Computed values

HSE06+SOC gives conduction-band electrons in YAgW2O8 [C2/m] a Seebeck coefficient at 300 K and a carrier concentration of 1e+18 cm⁻³ of -718 μV/K, a Seebeck coefficient at 300 K and a carrier concentration of 1e+19 cm⁻³ of -520 μV/K, a Seebeck coefficient at 300 K and a carrier concentration of 1e+20 cm⁻³ of -322 μV/K and a Seebeck coefficient at 300 K and a carrier concentration of 1e+21 cm⁻³ of -125 μV/K.

HSE06+SOC predicts that p-type carriers in MgNb4O10 [P1] has a Seebeck coefficient at 300 K and a carrier concentration of 1e+18 cm⁻³ of 690 μV/K, a Seebeck coefficient at 300 K and a carrier concentration of 1e+19 cm⁻³ of 492 μV/K, a Seebeck coefficient at 300 K and a carrier concentration of 1e+20 cm⁻³ of 296 μV/K and a Seebeck coefficient at 300 K and a carrier concentration of 1e+21 cm⁻³ of 118 μV/K.

r2SCAN+SOC gives conduction-band electrons in YSc(AsO4)2 [I-4m2] a Seebeck coefficient at 300 K and a carrier concentration of 1e+18 cm⁻³ of -431 μV/K, a Seebeck coefficient at 300 K and a carrier concentration of 1e+19 cm⁻³ of -241 μV/K, a Seebeck coefficient at 300 K and a carrier concentration of 1e+20 cm⁻³ of -112 μV/K and a Seebeck coefficient at 300 K and a carrier concentration of 1e+21 cm⁻³ of -47 μV/K.

r2SCAN+SOC gives holes in AgSbS [Pnma] (remark: The undoped crystal's own electrons and holes change the coefficient by 10 μV/K or more up to 10¹⁸ per cm³ at 300 K, up to 10¹⁹ at 600 K and up to 10²⁰ at 900 K, and the second set's often at heavier doping and lower temperature too. Those values, of which some even have their sign reversed, hang on the gap, and on giving electrons and holes the same relaxation time. r2SCAN usually makes a gap too narrow) a Seebeck coefficient at 300 K and a carrier concentration of 1e+18 cm⁻³ of 364 μV/K, a Seebeck coefficient at 300 K and a carrier concentration of 1e+19 cm⁻³ of 194 μV/K, a Seebeck coefficient at 300 K and a carrier concentration of 1e+20 cm⁻³ of 76 μV/K and a Seebeck coefficient at 300 K and a carrier concentration of 1e+21 cm⁻³ of 41 μV/K.

HSE06+SOC gives p-type carriers in TeSe3O9 [Cc] (remark: The holes are so heavy that they may hop rather than move in bands, which the calculation assumes) a Seebeck coefficient at 300 K and a carrier concentration of 1e+18 cm⁻³ of 759 μV/K, a Seebeck coefficient at 300 K and a carrier concentration of 1e+19 cm⁻³ of 561 μV/K, a Seebeck coefficient at 300 K and a carrier concentration of 1e+20 cm⁻³ of 362 μV/K and a Seebeck coefficient at 300 K and a carrier concentration of 1e+21 cm⁻³ of 159 μV/K.

HSE06+SOC gives electrons in Sc(NH3)Br3 [P-1] a Seebeck coefficient at 300 K and a carrier concentration of 1e+18 cm⁻³ of -684 μV/K, a Seebeck coefficient at 300 K and a carrier concentration of 1e+19 cm⁻³ of -486 μV/K, a Seebeck coefficient at 300 K and a carrier concentration of 1e+20 cm⁻³ of -289 μV/K and a Seebeck coefficient at 300 K and a carrier concentration of 1e+21 cm⁻³ of -99 μV/K.

r2SCAN+SOC gives conduction-band electrons in Mg2BN2Br [C2/c] a Seebeck coefficient at 300 K and a carrier concentration of 1e+18 cm⁻³ of -359 μV/K, a Seebeck coefficient at 300 K and a carrier concentration of 1e+19 cm⁻³ of -174 μV/K and a Seebeck coefficient at 300 K and a carrier concentration of 1e+20 cm⁻³ of -50 μV/K.

r2SCAN+SOC gives electrons in Ba6Ge2NF [P21/c] (remark: The undoped crystal's own electrons and holes change the coefficient by 10 μV/K or more up to 10¹⁸ per cm³ at 600 K and up to 10¹⁹ at 900 K, and the second set's often at heavier doping and lower temperature too. Those values hang on the gap, and on giving electrons and holes the same relaxation time. r2SCAN usually makes a gap too narrow. HSE06 gives these bands a gap of 0.78 eV) a Seebeck coefficient at 300 K and a carrier concentration of 1e+18 cm⁻³ of -448 μV/K, a Seebeck coefficient at 300 K and a carrier concentration of 1e+19 cm⁻³ of -254 μV/K, a Seebeck coefficient at 300 K and a carrier concentration of 1e+20 cm⁻³ of -94 μV/K and a Seebeck coefficient at 300 K and a carrier concentration of 1e+21 cm⁻³ of -49 μV/K.

r2SCAN+SOC predicts that electrons in NaYS2 [R-3m] has a Seebeck coefficient at 300 K and a carrier concentration of 1e+18 cm⁻³ of -540 μV/K, a Seebeck coefficient at 300 K and a carrier concentration of 1e+19 cm⁻³ of -343 μV/K, a Seebeck coefficient at 300 K and a carrier concentration of 1e+20 cm⁻³ of -160 μV/K and a Seebeck coefficient at 300 K and a carrier concentration of 1e+21 cm⁻³ of -45 μV/K.

r2SCAN+SOC gives p-type carriers in Pd5InAs [P4/mmm] (remark: The undoped crystal's own electrons and holes change the coefficient by 10 μV/K or more up to 10²⁰ per cm³ at 300 K, up to 10²¹ at 600 K and up to 10²¹ at 900 K, and the second set's often at heavier doping and lower temperature too. Those values, of which some even have their sign reversed, hang on the overlap, and on giving electrons and holes the same relaxation time. r2SCAN can close a real gap) a Seebeck coefficient at 300 K and a carrier concentration of 1e+18 cm⁻³ of -2 μV/K, a Seebeck coefficient at 300 K and a carrier concentration of 1e+19 cm⁻³ of -1 μV/K, a Seebeck coefficient at 300 K and a carrier concentration of 1e+20 cm⁻³ of -1 μV/K and a Seebeck coefficient at 300 K and a carrier concentration of 1e+21 cm⁻³ of 4 μV/K.

r2SCAN+SOC gives electrons in AgZn2AlS4 [I-42m] a Seebeck coefficient at 300 K and a carrier concentration of 1e+18 cm⁻³ of -301 μV/K, a Seebeck coefficient at 300 K and a carrier concentration of 1e+19 cm⁻³ of -126 μV/K and a Seebeck coefficient at 300 K and a carrier concentration of 1e+20 cm⁻³ of -34 μV/K.

r2SCAN+SOC predicts that p-type carriers in GaGeO3 [P-31m] has a Seebeck coefficient at 300 K and a carrier concentration of 1e+18 cm⁻³ of 580 μV/K, a Seebeck coefficient at 300 K and a carrier concentration of 1e+19 cm⁻³ of 383 μV/K, a Seebeck coefficient at 300 K and a carrier concentration of 1e+20 cm⁻³ of 198 μV/K and a Seebeck coefficient at 300 K and a carrier concentration of 1e+21 cm⁻³ of 85 μV/K.

r2SCAN+SOC gives p-type carriers in CsNa2BO3 [Pmmn] a Seebeck coefficient at 300 K and a carrier concentration of 1e+18 cm⁻³ of 731 μV/K, a Seebeck coefficient at 300 K and a carrier concentration of 1e+19 cm⁻³ of 533 μV/K, a Seebeck coefficient at 300 K and a carrier concentration of 1e+20 cm⁻³ of 337 μV/K and a Seebeck coefficient at 300 K and a carrier concentration of 1e+21 cm⁻³ of 160 μV/K.

r2SCAN+SOC predicts that conduction-band electrons in Ag2HgSnTe3S [Cm] (remark: The undoped crystal's own electrons and holes change the coefficient by 10 μV/K or more up to 10¹⁸ per cm³ at 300 K, up to 10¹⁹ at 600 K and up to 10¹⁹ at 900 K, and the second set's often at heavier doping and lower temperature too. Those values hang on the gap, and on giving electrons and holes the same relaxation time. r2SCAN usually makes a gap too narrow. HSE06 gives these bands a gap of 0.43 eV) has a Seebeck coefficient at 300 K and a carrier concentration of 1e+18 cm⁻³ of -246 μV/K, a Seebeck coefficient at 300 K and a carrier concentration of 1e+19 cm⁻³ of -126 μV/K and a Seebeck coefficient at 300 K and a carrier concentration of 1e+20 cm⁻³ of -56 μV/K.

r2SCAN+SOC predicts that p-type carriers in RbSr2Nb3O10 [P4/mmm] has a Seebeck coefficient at 300 K and a carrier concentration of 1e+18 cm⁻³ of 744 μV/K, a Seebeck coefficient at 300 K and a carrier concentration of 1e+19 cm⁻³ of 545 μV/K, a Seebeck coefficient at 300 K and a carrier concentration of 1e+20 cm⁻³ of 348 μV/K and a Seebeck coefficient at 300 K and a carrier concentration of 1e+21 cm⁻³ of 158 μV/K.

HSE06+SOC predicts that p-type carriers in beta-Ca3Al2N4 has a Seebeck coefficient at 300 K and a carrier concentration of 1e+18 cm⁻³ of 558 μV/K, a Seebeck coefficient at 300 K and a carrier concentration of 1e+19 cm⁻³ of 362 μV/K, a Seebeck coefficient at 300 K and a carrier concentration of 1e+20 cm⁻³ of 180 μV/K and a Seebeck coefficient at 300 K and a carrier concentration of 1e+21 cm⁻³ of 56 μV/K.